Computed values

BC2N (Pmm2) by PET-OMat-S (machine-learned potential) => volume of the conventional unit cell (Z = 1) 23.71 Å³
tetragonal niobium phosphide (NbP) (#109) by r²SCAN+rVV10 => unit cell volume 128.2 Å³, number of atoms in the cell 8
V5Pb (Cmmm) by DFT-PBEsol => unit-cell volume (12 atoms) 174.3 Å³
Ti2ZrN3 (I4/mmm) by PET-OMat-S (machine-learned potential) => unit cell volume 127.3 Å³, number of atoms in the cell 12
orthorhombic Rh3V2 (#71) by DFT-PBEsol => unit cell volume 133.1 Å³, number of formula units Z 2, volume per atom 13.31 Å³
B2 WMo (Pm-3m) by DFT-r2SCAN => volume of the conventional unit cell (2 atoms) 31.52 Å³
orthorhombic indium(III) phosphate (InPO4) (#62) by DFT (LDA) => conventional cell volume (Z = 4) 291.0 Å³
orthorhombic WLaC2 (#62) by DFT-r2SCAN => unit-cell volume 239.7 Å³, number of formula units Z 4